DFT results

According to r2SCAN, orthorhombic sodium plutonium oxide NaPuO3 in Pnma has a net magnetization of 0.6 μB/atom.
According to r2SCAN, rhombohedral Mg4PdPt2 intermetallic in R-3m has a Pd 4d projected DOS at the Fermi level (states/eV per Pd atom) of 0.13 and a Pt 5d projected DOS at the Fermi level (states/eV per Pt atom) of 0.12.
At the r²SCAN+rVV10 level, a-Si0.58Ca0.34Al0.08O0.95N0.447 (remark: a learned potential made the glass) shows a material density of 2.913 g/cm³, a Young modulus of 114.903 GPa, a mean coordination of the cations of 4.765, an average bond length d_avg of 2.018 Å and an E_form of -2.529 eV/atom.
According to r²SCAN+rVV10, hexagonal In6SnBi4 intermetallic in P-6m2 has a real part of the dielectric function at 633 nm of -22 and an ε2 at 633 nm of 25.
According to HSE06, monoclinic Th2NAsO in P2/m has a volume of 20 Å^3/atom.
At the r2SCAN level, tetragonal gallium zirconium sulfide GaZrS in P4/nmm shows an optical absorption per unit volume of a small spherical particle in water between 400 and 700 nm of 14 μm²/μm³ and an optical absorption per unit volume of a small spherical particle in water between 700 and 1350 nm of 7.9 μm²/μm³.
According to r2SCAN, Cu substituting for Mg in MgCd3S4 in P3m1 (1 in 4) has an a-axis lattice constant of 4.121 Å, a c of 13.31 Å, a ⟨d⟩ from the doped site to its 4 NNs of 2.360 Å and a relative change in volume per atom of -1.278 %.
At the r²SCAN+rVV10 level, Os-189 Mossbauer data on monoclinic OsBrCl3 in P2_1/c shows a δ(Os) relative to the ¹⁸⁹Ir source of 1.07 mm/s.
At the r2SCAN level, a disordered solid solution of SrSn0.125Hf0.875O3 in I4/mcm (remark: The cell didn't keep the structure that is given, since the atoms of one kind of site moved 0.33 Å together, so its values are those of a distorted form) shows a volume of 14 Å^3/atom.
At the r2SCAN level, tetragonal NiIrZn2 intermetallic in P4/mmm shows a stiffness coefficient c11 of 333 GPa, a stiffness coefficient c12 of 88.4 GPa, a stiffness coefficient c13 of 176 GPa, a stiffness coefficient c33 of 259 GPa, a stiffness coefficient c44 of 133 GPa and a stiffness coefficient c66 of 49.1 GPa.
According to r²SCAN+rVV10, the orthorhombic Mg2GaSbN4 (010) surface in Pmn2_1 has a valence band maximum below the vacuum level of 5.0 eV.
At the LDA level, tetragonal titanium aluminum nitride TiAlN2 in P4/mmm shows a volume of 9 Å^3/atom.
At the r2SCAN level, cubic yttrium rhodium telluride YRhTe in F-43m shows a calculated smallest direct gap including spin–orbit coupling (SOC) of 0.54 eV.
At the r2SCAN level, tetragonal magnesium iridium phosphide Mg2Ir2P in P4/mbm shows a plasma frequency of 4.39 eV, an rms electron group velocity at EF of 5.00 ×10⁵ m/s, a ρ0λ product of 14.6 ×10⁻¹⁶ Ω m², a minimum plasma frequency of 3.82 eV, a max. plasma freq. of 5.37 eV and an electrical resistivity times electron mean free path (ρ·λ) for transport along the best axis of 11.2 ×10⁻¹⁶ Ω m².
According to r²SCAN+SOC, conduction electrons in monoclinic Zn2Ge3O8 in C2/m has a Seebeck coefficient S at T = 900 K and doping concentration 1e+18 cm⁻³ of -479 uV/K, a Seebeck coefficient S at T = 900 K and doping concentration 1e+19 cm⁻³ of -284 uV/K and a Seebeck coefficient S at T = 900 K and doping concentration 1e+20 cm⁻³ of -115 uV/K.
At the r2SCAN level, tetragonal Pr2Dy2Bi2O8BrCl in P4mm shows a shear elastic modulus of 35 GPa and a Young modulus of 88 GPa.
According to r2SCAN, cubic neodymium nickel silicide Nd3Ni6Si2 in Im-3m has a density of states at the Fermi energy of 0.38 per eV per atom.
According to HSE06, zinc-blende CdTe (+1.6% uniaxial strain along [110]) has a lowest zone-centre optic mode frequency (negative when imaginary) of 134.1 1/cm.
At the r²SCAN+rVV10 level, AlGa3N4(010) [wurtzite (11-20)] with a TiS3(101) overlayer shows a work of separation per unit area of 0.37 J m-2, a closest atomic contact across the interface of 2.43 Å and a dipole-induced potential shift at the interface of -0.04 eV.
At the r2SCAN level, orthorhombic platinum palladium silicide Pt6Pd5Si in Cmmm shows a volume of 15 Å^3/atom.
According to r²SCAN+SOC, orthorhombic calcium lanthanum selenide Ca2LaSe3 in Immm has a formation energy per atom of -2.2 eV/atom.
According to r2SCAN, rhombohedral nickel aluminum silicide Ni4Al3Si in R3 has an ε″ (interband, 3 eV) of 15 and an ε″ (interband, 5 eV) of 11.
According to r²SCAN+rVV10, rhombohedral TlCdSF in R-3m has an energy above the convex hull of 98 meV atom⁻¹, a cohesive energy of 3.15 eV/atom, a D_calc of 6.40 g/cm³ and a ΔHf (incl. SOC) of -1.196 eV/atom.
At the r2SCAN level, monoclinic Y4Mg3Ru2 intermetallic in P2/m shows a plasma frequency of 2.74 eV, an rms electron group velocity at EF of 3.31 ×10⁵ m/s, a ρ0λ product of 23.3 ×10⁻¹⁶ Ω m², a minimum plasma frequency of 2.43 eV, a max. plasma freq. of 3.00 eV and an electrical resistivity times electron mean free path (ρ·λ) for transport along the best axis of 20.5 ×10⁻¹⁶ Ω m².
At the r²SCAN+rVV10 level, monoclinic potassium silver magnesium bromide KAgMgBr4 in P2_1/m shows a volume of 30 Å^3/atom.
At the r²SCAN+rVV10 level, monoclinic barium silver oxide Ba3AgO in C2/m shows a bulk modulus K of 18 GPa.
At the r²SCAN+U shifted to the HSE06 gap level, triclinic rhodium titanium fluoride RhTiF6 in P-1 shows a refractive index in the long-wavelength limit of 1.81, an electronic dielectric constant of 3.27, a refractive index at a wavelength of 589 nm of 1.91, a Δn (long-wavelength limit) of 0.088, an optical birefringence at 589 nm of 0.114 and a photon energy at which the direct absorption coefficient reaches 1 μm⁻¹ of 2.83 eV.
According to r2SCAN, Mg2NiO4 in Cmmm has a net magnetization of 0.0 μB/atom.
At the r2SCAN level, Ti5CoSb3 in P63/mcm shows a shortest Ti–Co bond length of 2.50 Å, a nearest-neighbour Ti–Ti distance of 2.71 Å and a shortest Ti–Sb bond length of 2.79 Å.
According to HSE06, Mo_As in monoclinic TiAs2O7 in C2/c has a (+1/0) CTL above the VBM of 3.71 eV, a (+1/0) CTL below the CBM of 0.87 eV, a (-2/-3) CTL above the VBM of 4.45 eV and a (-2/-3) CTL below the CBM of 0.13 eV.
At the r2SCAN level, hexagonal PI3 in P6_3 shows a formation energy per atom of -0.1 eV/atom. When it is measured, the formation enthalpy is -10.9 kcal/mol (298 K, relative to white phosphorus).
According to BEEF-vdW, cubic Y3SiC in Pm-3m (remark: without LO-TO splitting) has a highest Γ-point phonon frequency of 441 1/cm.